crystal & symmetry & method & result \\
\hline
Mn3Sr4O9 & I4mm & r²SCAN+U & heat of formation -2.64 eV/atom \\
LiTlMgTe2 & P42/mmc & r²SCAN & net spin moment 0.00 μB per atom \\
Ga2S3 & R-3m & r²SCAN+D4, averaged at 300 K & mean hole effective mass m_h* 0.90 mₑ \\
MoNiPt & Imm2 & r²SCAN & G 118.4 GPa; Young's modulus E 311 GPa \\